Ir3NiSi2 (space group I-42d, tetragonal) was studied in GGA-PBEsol, where its cell volume (24 atoms) equals 338.7 Å³ and its volume per atom equals 14.11 Å³.

Within DFT-LDA, Ga4SSe3 (space group Cm, monoclinic) is found to have a cell volume of 366.6 Å³ and a number of formula units Z of 2.

Within GGA-PBE, CaPtSn (space group Pnma) is found to have a cell volume of 274.7 Å³ and a number of atoms in the cell of 12.

Hg3MgTe4 (space group P-43m, cubic) was studied in r2SCAN+rVV10, where its cell volume equals 275.1 Å³ and its number of formula units Z equals 1.